DFT results

compound, symmetry, method, bulk modulus [GPa]
Bi2 Pd1, "I4/mmm, No. 139", r2SCAN+rVV10, 62
C1 La1 Ru3, "Pm3̄m, No. 221", r2SCAN+rVV10, 214
Ni2 Si1 Y1, "Pnma, No. 62", DFT-r2SCAN, 138
palladium disulfide, "P2₁/c, No. 14", r2SCAN+rVV10, 49
La1 Mg2 Ni2, "C2/m, No. 12", DFT-r2SCAN, 60
Cu5 La2 Rh5, "Pmmm, No. 47", DFT-r2SCAN, 151
Ca1 Ge1 Te2, "Fd3̄m, No. 227", PET-OMAD-S (machine-learned potential), 42
F1 Gd1 Mo1 O4, "P2₁/c, No. 14", DFT-r2SCAN, 86
Ba4 Mn3 O32 P8 Th1, "C2/m, No. 12", r2SCAN+U, 63
Pd7 Rh1, "Fm3̄m, No. 225", DFT-r2SCAN, 186
barite-type barium fluoroberyllate, -, r2SCAN+rVV10, 65
Gd2SiO4Te, Pbcm, DFT-r2SCAN, 119
YBiSe3, R3m, r2SCAN+rVV10, 34
Ga2 Li5 Sb1 Se8, "P4̄2m, No. 111", r2SCAN+rVV10, 37
ZrCu5, F-43m, DFT-r2SCAN, 156
Al2 Nb2 Ti1, "P4/mbm, No. 127", DFT-r2SCAN, 150